First-principles data

DFT-LDA run on hexagonal titanium carbide (TiC) (P6₃/mmc, hexagonal), P = 8 GPa finished: electronic density of states near the Fermi level (within about 0.2 eV) = 0.257 states/eV per atom, ⟨vF⟩ = 4.296 10⁵ m/s